Computed values

Q: What does r²SCAN+rVV10 give for C₁₀H₁₀O₆ (C2/c)?
A: The formation energy is -0.48 eV atom⁻¹.

Q: What does DFT-r2SCAN give for Ta₃MnCa₃N₈ (R-3m)?
A: The formation energy is -1.26 eV atom⁻¹.

Q: What does DFT-r2SCAN give for Tl₂Rb₃O₄ (C2/c)?
A: The formation energy is -1.07 eV atom⁻¹.

Q: What does DFT-r2SCAN give for ZnIr₄La₂Ge₃ (P-4m2)?
A: The formation energy is -0.82 eV atom⁻¹.